DFT results

Crystal; Space group; Functional; Result
TiV2NbO8; Pmmm; PBEsol; "unit cell volume (12 atoms) 125.1 Å³; volume per atom 10.43 Å³"
AlTaO4; I41/a; PBEsol; unit-cell volume (24 atoms) 229.2 Å³
half-Heusler ScPtSb; -; LDA; unit cell volume (Z = 4) 244.3 Å³
MnPtSb; F-43m; PBE; "volume of the conventional unit cell 241.7 Å³; number of atoms in the cell 12; volume per atom 20.14 Å³"